First-principles data

- O₃W [P2₁/c]: r2SCAN calculated smallest direct gap including spin–orbit coupling (SOC) 2.20 eV; vs measured: O3W (monoclinic, P21/c): band gap 2.8 eV